Simulation summary

Calculations on Sr2PbO4-type cadmium stannate with r²SCAN yield a hole mass (along a) of 1.8 m_e, a hole mass (along c) of 2.3 m_e and a hole mass (along b) of 41 m_e. With r²SCAN, we obtain for CdSc2O4 (space group Cmcm) a volume of 11.7 Å³ per atom. With HSE06, we obtain for Ba2FeSe3 (space group Pnma) a calculated band gap of 2.46 eV. Calculations on Sr2MgSbAs (space group Cmc2_1) with r2SCAN+SOC yield a undoped Seebeck coefficient with scattering by density of states (600 K) of -635 μV/K and a undoped Seebeck coefficient with scattering by density of states (900 K) of -446 μV/K. Calculations on kieserite-type MgSeO4·H2O with r²SCAN yield a shear modulus of 28.4 GPa, a Young's modulus of 71.8 GPa, a Poisson ratio of 0.27, a density of 3.18 g/cm³, a hydrostatic bulk modulus of 47.5 GPa and a universal anisotropy index of 0.75. Calculations on half-Heusler TiPtSn (space group F-43m) (at 300 K) with r²SCAN yield a cubic forces at classical thermal displacements percent of harmonic of 15, a four phonon percent of heat carrying phonons scattering of 4 and a tunnelling percent of conductivity of 0.00. Calculations on zircon-type scandium phosphate (600 K) with r²SCAN yield a frequency below which heat is carried (50%) of 127 cm-1 and a frequency below which heat is carried (90%) of 347 cm-1. With r²SCAN, we obtain for PaZrTc2 (space group Fm-3m) a formation energy of -0.34 eV per atom. Calculations on MoZrTi2O8 (space group P422) (at 1.5 GPa) with r²SCAN yield a lattice constant a of 4.994 Å, a lattice constant c of 4.873 Å, a density of 5.615 g/cm³, a mean distance to the nearest neighbour of 1.934 Å, a shortest distance from O to its first shell of neighbours of 1.889 Å and a longest distance from O to its first shell of neighbours of 1.889 Å. Calculations on Cu7Sn3 (space group C2/m) (uniaxial [001] strain of -1.5%) with PBEsol yield a calculated band gap of 0.00 eV. Calculations on holes in inverse perovskite Sc3AlC with HSE06+SOC yield a Seebeck coefficient at 900 K (doping 1e+18 per cm³) of -26 μV/K, a Seebeck coefficient at 900 K (doping 1e+19 per cm³) of -25 μV/K, a Seebeck coefficient at 900 K (doping 1e+20 per cm³) of -13 μV/K and a Seebeck coefficient at 900 K (doping 1e+21 per cm³) of 80 μV/K. With r2SCAN+U, we obtain for pyrochlore iron(III) fluoride a field gradient Vzz (Fe) of -1.19 ×10²¹ V/m², a field gradient's asymmetry (Fe) of 0.10, a field gradient Vzz (F) of 11.2 ×10²¹ V/m² and a field gradient's asymmetry (F) of 0.22.